First-principles data

We ran r2SCAN+SOC on a substitutional bismuth impurity at the antimony site (BiSb) (3-fold site) in BaSb₃ (C2/m) (1 out of 24) (remark: doubtful: it includes the strain energy of another functional's geometry) and found that its substitution energy is 0.20 eV.